formula; method; result
scheelite lutetium orthovanadate; HSE06; "unit cell volume 274.8 Å³; number of formula units Z 4"
tetragonal silver gallium sulfide; PET-OMAD-S (machine-learned potential); "cell volume 335.4 Å³; number of atoms in the cell 16"